Computed values

hexagonal BaNi5 in P6/mmm, hexagonal | r2SCAN | conventional cell volume: 89.16 Å³ | number of atoms in the cell: 6 | volume per atom: 14.86 Å³
monoclinic TiVC in P2_1/m, monoclinic | PET-OMat-S (machine-learned potential) | conventional cell volume (Z = 2): 71.94 Å³
tetragonal Au2ZnSnS4 in P-42c, tetragonal | r2SCAN | conventional cell volume (Z = 2): 361.1 Å³
tetragonal Ba5BeB2N6 in P4/mmm, tetragonal | r2SCAN+rVV10 | conventional cell volume: 546.3 Å³ | number of atoms in the cell: 28
trigonal TiMoSSe3 in P3m1, trigonal | rVV10 | conventional cell volume: 127.6 Å³ | number of formula units Z: 1
cubic BaSrMgWO6 in F-43m, cubic | r2SCAN | conventional cell volume (40 atoms): 514.4 Å³ | volume per atom: 12.86 Å³
monoclinic AgHgGaSe3 in C2, monoclinic | r2SCAN+rVV10 | conventional cell volume: 613.9 Å³ | number of formula units Z: 4
hexagonal ZnTe (zinc telluride) in P6_3mc, hexagonal | Stillinger-Weber (force field) | conventional cell volume: 227.1 Å³ | number of atoms in the cell: 8 | volume per atom: 28.39 Å³
cubic Cs3BiO3 in P2_13, cubic | r2SCAN+rVV10 | conventional cell volume (28 atoms): 763.0 Å³ | volume per atom: 27.25 Å³
rhombohedral Co4PtGa5 in R-3m, rhombohedral | r2SCAN | conventional cell volume (hexagonal axes, 60 atoms): 795.0 Å³
tetragonal YMg2SnN in P4/mmm, tetragonal | r2SCAN | conventional cell volume (5 atoms): 92.45 Å³ | volume per atom: 18.49 Å³
orthorhombic Zn2CdSe2Te in Cmc2_1, orthorhombic | r2SCAN+D4 | conventional cell volume: 626.8 Å³ | number of atoms in the cell: 24